First-principles data

According to GGA-PBEsol, B1 scandium nitride (P = 6 GPa) has a Hill-averaged Poisson ratio of 0.201, a longitudinal wave velocity of the polycrystalline aggregate of 10.28 km s⁻¹, a shear sound speed (polycrystalline) of 6.288 km s⁻¹ and a Debye temperature from elastic wave velocities of 932.5 K. As measured, ScN (Fm-3m) at ambient pressure has a Debye temperature of 721 K. At the r2SCAN+rVV10 level, Ba$_{2}$Sn$_{3}$O$_{7}$(OH)$_{2}$ [P-1, #2] shows an incompressibility of 134 GPa. At the r²SCAN level, tavorite-type basic ferric sulfate shows a calculated minimum direct energy gap of 1.80 eV. According to HSE, Hg$_{4}$TeS$_{3}$ [P-43m, #215] has a calculated band gap of 0.17 eV.